First-principles data

lanthanum aluminum carbide (LaAlC) (Cmcm, orthorhombic) / PBEsol / unit cell volume: 218.8 Å³ / number of atoms in the cell: 12
Hf3Sc3Rh4In6 (Amm2) / MACE-MPA-0 (machine-learned potential) / unit cell volume (Z = 2): 633.2 Å³
TiO2 (titanium dioxide) (C222_1, orthorhombic) / PBE / unit cell volume (Z = 8): 593.4 Å³
BaS2 (barium disulfide) (Immm, orthorhombic) / LDA / unit cell volume: 169.7 Å³ / number of formula units Z: 2
sodium chromium selenide (NaCrSe) (P4/nmm, tetragonal) / r2SCAN+rVV10 / unit cell volume (6 atoms): 120.1 Å³
K3Sr5Nb4V4O24 (C2) / r2SCAN / unit cell volume: 981.6 Å³ / number of formula units Z: 2
lithium strontium gallium telluride (Li3SrGaTe4) (P-43m, cubic) / PBE / unit cell volume (Z = 1): 288.9 Å³
AlPoAt (P2_1/c, monoclinic) / r2SCAN+rVV10 / unit cell volume (12 atoms): 462.8 Å³
CaNi2Si2N (I4/mmm) / PBEsol / unit cell volume: 161.8 Å³ / number of atoms in the cell: 12 / volume per atom: 13.48 Å³
ScSbSe2Te (R3m, rhombohedral) / PET-OMAD-S+D3(BJ) (machine-learned potential) / unit cell volume (hexagonal axes): 369.2 Å³ / number of atoms in the cell: 15
BiSI (bismuth sulfoiodide) (P-3m1, trigonal) / rev-vdW-DF2 / unit cell volume (6 atoms): 195.4 Å³
PtSnO4(CO2) (P6_3mc, hexagonal) / r2SCAN+rVV10 / unit cell volume: 240.3 Å³ / number of atoms in the cell: 18
Mn2F5 (Imma) / r2SCAN+U / unit cell volume (Z = 4): 414.4 Å³
Ni2IrZn intermetallic (Pmm2, orthorhombic) / r2SCAN / unit cell volume (Z = 1): 48.32 Å³ / volume per atom: 12.08 Å³
CGeSi4 (Imm2, orthorhombic) / PBEsol / unit cell volume (12 atoms): 200.9 Å³ / volume per atom: 16.74 Å³
SnCd3SSe3 (R3m, rhombohedral) / HSE06 / unit cell volume (hexagonal axes, Z = 3): 559.7 Å³